We ran r2SCAN on the F–Ba complex ($\mathrm{F_{O}}$–$\mathrm{Ba_{Hf}}$) in monoclinic hafnium oxide (remark: the host may rearrange around Ba_Hf–F_O(+2); a lower state of Ba_Hf–F_O(+2) may be missing; the host may rearrange around Ba_Hf(+1); a lower state of Ba_Hf(+1) may be missing) and found that its pairing energy for $\mathrm{Ba_{Hf}}^{1+}$ + $\mathrm{F_{O}}^{1+}$ → ($\mathrm{Ba_{Hf}}$-$\mathrm{F_{O}}$)$^{2+}$ (energy released on pairing) is 0.39 eV.
When W on Hf's site next to a vacancy of Zr in HfZrO4 (space group Pc) (an ordered alloy) is calculated with HSE06 (remark: the host may rearrange around W_Hf–v_Zr(+1); v_Zr(0) can rearrange into a lower defect; the host may rearrange around v_Zr(0); v_Zr can rearrange into a lower defect; a level of W_Hf–v_Zr may be missing), the pairing energy for Fermi level at the host's own trapped hole's level (energy released on pairing) is -0.26 eV.
When the H–Be complex ($\mathrm{H_{i}}$–$\mathrm{Be_{Ga}}$) in β-gallium oxide (space group C2/m) is calculated with HSE06, the pairing energy for $\mathrm{Be_{Ga}}^{0}$ + $\mathrm{H_{i}}^{1+}$ → ($\mathrm{Be_{Ga}}$-$\mathrm{H_{i}}$)$^{1+}$ (energy released on pairing) is 0.33 eV and the pairing energy for $\mathrm{Be_{Ga}}^{1-}$ + $\mathrm{H_{i}}^{1+}$ → ($\mathrm{Be_{Ga}}$-$\mathrm{H_{i}}$)$^{0}$ (energy released on pairing) is 0.97 eV.
When the vacancy–Si complex ($\mathrm{V_{Al}}$–$\mathrm{Si_{Al}}$) in B3 aluminum arsenide is calculated with r2SCAN (remark: Si_Al–v_Al can rearrange into a lower defect; v_Al can rearrange into a lower defect), the pairing energy for $\mathrm{Si_{Al}}^{1+}$ + $\mathrm{V_{Al}}^{0}$ → ($\mathrm{Si_{Al}}$-$\mathrm{V_{Al}}$)$^{1+}$ (energy released on pairing) is 0.15 eV, the pairing energy for $\mathrm{Si_{Al}}^{1+}$ + $\mathrm{V_{Al}}^{1-}$ → ($\mathrm{Si_{Al}}$-$\mathrm{V_{Al}}$)$^{0}$ (energy released on pairing) is 0.60 eV, the pairing energy for $\mathrm{Si_{Al}}^{1+}$ + $\mathrm{V_{Al}}^{2-}$ → ($\mathrm{Si_{Al}}$-$\mathrm{V_{Al}}$)$^{1-}$ (energy released on pairing) is 0.85 eV and the pairing energy for $\mathrm{Si_{Al}}^{1+}$ + $\mathrm{V_{Al}}^{3-}$ → ($\mathrm{Si_{Al}}$-$\mathrm{V_{Al}}$)$^{2-}$ (energy released on pairing) is 1.12 eV.
When the P–As complex ($\mathrm{P_{Te}}$–$\mathrm{As_{Te}}$) in zinc-blende cadmium telluride is calculated with r2SCAN, the pairing energy for $\mathrm{As_{Te}}^{1-}$ + $\mathrm{P_{Te}}^{1-}$ → ($\mathrm{As_{Te}}$-$\mathrm{P_{Te}}$)$^{2-}$ (energy released on pairing) is -0.31 eV.
When the vacancy–Ca complex ($\mathrm{V_{Ga}}$–$\mathrm{Ca_{Ga}}$) in hexagonal gallium nitride is calculated with HSE06 (remark: Ca_Ga–v_Ga(+2) can rearrange into a lower defect; the host may rearrange around Ca_Ga–v_Ga(+2); Ca_Ga–v_Ga can rearrange into a lower defect), the pairing energy for E$_{F}$ at the VBM (energy released on pairing) is 2.64 eV.
We ran HSE06 on the vacancy–Ag complex ($\mathrm{V_{Zn}}$–$\mathrm{Ag_{Zn}}$) in zinc-blende ZnS (space group F$\bar{4}$3m) (remark: Ag_Zn–v_Zn(+1) can rearrange into a lower defect; the host may rearrange around Ag_Zn–v_Zn(+1); Ag_Zn–v_Zn can rearrange into a lower defect; the host may rearrange around v_Zn(+1)) and found that its pairing energy for E$_{F}$ at the VBM (energy released on pairing) is 0.50 eV.
We ran r2SCAN on the vacancy–N complex ($\mathrm{V_{O}}$–$\mathrm{N_{O}}$) in rhombohedral lanthanum aluminate (space group R$\bar{3}$c) (remark: N_O–v_O(+5) may not be converged) and found that its pairing energy for $\mathrm{N_{O}}^{3+}$ + $\mathrm{V_{O}}^{2+}$ → ($\mathrm{N_{O}}$-$\mathrm{V_{O}}$)$^{5+}$ (energy released on pairing) is -0.54 eV.
We ran HSE06 on the F–Ga complex ($\mathrm{F_{i}}$–$\mathrm{Ga_{Zr}}$) in m-zirconia (remark: F_i can rearrange into a lower defect) and found that its pairing energy for $\mathrm{Ga_{Zr}}^{1-}$ + $\mathrm{F_{i}}^{1-}$ → ($\mathrm{Ga_{Zr}}$-$\mathrm{F_{i}}$)$^{2-}$ (energy released on pairing) is 0.18 eV.
We ran HSE06 on the vacancy–C complex ($\mathrm{V_{Si}}$–$\mathrm{C_{Si}}$) in α-quartz silica (remark: the host may rearrange around C_Si–v_Si(-1); C_Si–v_Si can rearrange into a lower defect) and found that its pairing energy for $\mathrm{C_{Si}}^{0}$ + $\mathrm{V_{Si}}^{1-}$ → ($\mathrm{C_{Si}}$-$\mathrm{V_{Si}}$)$^{1-}$ (energy released on pairing) is 1.07 eV.
We ran r2SCAN on In on Sn's site next to Zn on Sn's site in rutile SnO2 (space group P42/mnm) and found that its pairing energy for $\mathrm{In_{Sn}}^{1-}$ + $\mathrm{Zn_{Sn}}^{1-}$ → ($\mathrm{In_{Sn}}$-$\mathrm{Zn_{Sn}}$)$^{2-}$ (energy released on pairing) is -0.23 eV and its pairing energy for $\mathrm{In_{Sn}}^{1-}$ + $\mathrm{Zn_{Sn}}^{2-}$ → ($\mathrm{In_{Sn}}$-$\mathrm{Zn_{Sn}}$)$^{3-}$ (energy released on pairing) is -0.74 eV.
We ran HSE06 on the In–In complex ($\mathrm{In_{Si}}$–$\mathrm{In_{Si}}$) in silicon-I and found that its pairing energy for E$_{F}$ at the VBM (energy released on pairing) is 1.07 eV, its pairing energy for E$_{F}$ at midgap (energy released on pairing) is 0.20 eV, its pairing energy for E$_{F}$ at the CBM (energy released on pairing) is -0.60 eV and its pairing energy for neutral defects (energy released on pairing) is 1.07 eV.